Within GGA-PBEsol, AlCu2F5 (space group Immm) is found to have a formation energy of -2.15 eV atom⁻¹.

Within r²SCAN, AlGa2NP2 (space group Cm) is found to have a hole conductivity effective mass (directional harmonic mean) of 0.487 m_0, a G_VRH of 66.33 GPa, an isotropic Young's modulus in the Voigt–Reuss–Hill (VRH) scheme of 165.6 GPa, a Poisson's ratio (Hill) of 0.248 and an empirical Vickers hardness estimate of 10.02 GPa.

In experiments on the interface of Si with Si0.5Ge0.5, the valence band offset is 360 meV (Si0.5Ge0.5's edge is the higher, film, strained, on unstrained Si (y = 0), error 60 meV, in situ x-ray photoemission) and the conduction band offset is 185 meV (Si0.5Ge0.5's edge is the higher, film, 298 K, strain-symmetrized superlattice, I-V transport). Within r²SCAN+rVV10 with dielectric-dependent hybrid r²SCAN band edges, F-43m SiGe(110) on Fd-3m Si(110), fit 2 (remark: this method missed its lab check) is found to have a valence band offset (SiGe relative to Si) of 0.38 eV and a conduction band offset (SiGe relative to Si) of 0.28 eV.

Within LDA (VWN), Zn2InSb2 (space group I4/mmm) (-2.4% biaxial strain in the (110) plane) is found to have an electronic density of states near the Fermi level (within about 0.2 eV) of 0.363 states/eV per atom.

A (101)-oriented surface of Al4Ca (space group I4/mmm) (Ca termination above Al) was studied in r²SCAN, where its WF equals 2.56 eV.

FrMnCl3 (space group P63/mmc) was studied in r²SCAN+U+rVV10, where its separation of the two highest valence bands in the VBM spin channel equals 0.00 eV.

Molybdenum at the antimony position in Ba4O19Sb6 (space group I23) was studied in HSE, where its (1+/0) thermodynamic transition level above the valence band edge equals 1.41 eV and its (1+/0) thermodynamic transition level below the conduction band edge equals 1.37 eV.

GeNb2Te4 (space group P21/c) was studied in r²SCAN+rVV10, where its magnetic moment per atom equals 0.00 μ_B/atom.

Within r²SCAN+rVV10, the orthorhombic SrHfO3(010)/cubic VN(100) interface (remark: an idealized interface; this method failed its lab check) is found to have an inverse interfacial capacitance density including ionic relaxation of 0.1 m²/F and an additional equivalent oxide thickness (EOT) including ionic relaxation of 0.0 Å.

Within r²SCAN+SOC, conduction electrons in glaserite-type K3LuO8V2 is found to have a thermoelectric power at 600 K and a carrier density of 1e+18 cm⁻³ of -721 uV/K, a thermoelectric power at 600 K and a carrier density of 1e+19 cm⁻³ of -523 uV/K, a thermoelectric power at 600 K and a carrier density of 1e+20 cm⁻³ of -328 uV/K and a thermoelectric power at 600 K and a carrier density of 1e+21 cm⁻³ of -152 uV/K.

B6Hf2Zr (space group P6/mmm) was studied in r²SCAN, where its ε2 at 3 eV excluding the intraband (Drude) term equals 14 and its ε2 at 5 eV excluding the intraband (Drude) term equals 8.0.

Within r²SCAN, a (10-10)-oriented surface of rhombohedral C6Ca (5.0 Å film) (remark: doubtful) is found to have a WF of 3.38 eV.

Within r²SCAN with HSE06 band edges, erbium at the magnesium position in MgN2Sn (space group Pna2_1) (in equilibrium with the phases into which the crystal would decompose) is found to have a defect formation energy at mid-gap of 0.31 eV.

Within r²SCAN with HSE06 band edges, an oxygen interstitial in scheelite-type AsLaO4 (in the growth that favours it most) is found to have a ΔEf(q = +2) with the Fermi energy at the VBM of 0.21 eV, a ΔEf(q = +1) with the Fermi energy at the VBM of 1.40 eV, a ΔEf(q = 0) with the Fermi energy at the VBM of 2.73 eV, a ΔEf(q = -1) with the Fermi energy at the VBM of 6.27 eV and a ΔEf(q = -2) with the Fermi energy at the VBM of 8.98 eV.

Mg2LaZn2Sn2 (space group R-3m) was studied in MACE-MPA-0 (machine-learned potential), where its G_VRH equals 10.71 GPa, its isotropic Young's modulus in the Voigt–Reuss–Hill (VRH) scheme equals 30.03 GPa, its elastic stiffness c11 equals 72.93 GPa, its elastic stiffness c12 equals 40.85 GPa, its elastic stiffness c13 equals 35.98 GPa and its elastic stiffness c33 equals 93.10 GPa.

Within r²SCAN, LaNi2In2 (space group C2/m) is found to have a Re εr at 633 nm wavelength of -0.76 and an imaginary part of the dielectric function at 633 nm of 16.

GdI6Y (space group C2) was studied in r²SCAN+rVV10, where its valence-band density-of-states effective mass equals 1.5 m_0, its NV (300 K) equals 4.8e+19 cm⁻³, its separation of the two highest valence bands in the VBM spin channel equals 0.02 eV and its energy distance to the opposite-spin VBM equals 0.06 eV.

Within r²SCAN+rVV10, Nd5AsTe4 (space group R-3m) is found to have a shear modulus G of 30 GPa and a Young's modulus of 79 GPa.

C11H15CrN2O10 (space group C2/c) was studied in r²SCAN+rVV10, where its density-of-states mass of conduction electrons equals 7.0 m_0, its conduction-band effective DOS at 300 K equals 4.6e+20 cm⁻³, its separation between the lowest conduction band and the next one of the same spin equals 0.08 eV, its hole effective mass equals 9.8 m_0, its valence-band density-of-states effective mass equals 8.1 m_0 and its NV (300 K) equals 5.8e+20 cm⁻³.

Within optB88-vdW, a neutral vacant scandium site in HfNSc (space group P3m1) (27-atom cell, from the pure elements) (remark: doubtful: it includes the strain energy of another functional's geometry) is found to have an E_form of 3.33 eV.

GeS4Sc2 (space group C2/m) was studied in GGA-PBEsol, where its average volume per atom equals 20.9 Å³/atom.

Within HSE06+D3(BJ), Bi substituting for Se (site 2 of 2) in InSbSe (space group Cm) (1 in 12) (remark: doubtful: it includes the strain energy of another functional's geometry) is found to have a substitution energy of 2.28 eV.

Within GGA-PBEsol, BeSe5Zn4 (space group R3m) is found to have a Debye characteristic temperature from elastic data of 294.4 K.

Within PET-MAD-S 1.6 (machine-learned potential), Cd2S2SeZn (space group P3m1) (at 1.5 GPa) (remark: without LO-TO splitting) is found to have a top zone-centre optical mode of 314 cm^-1.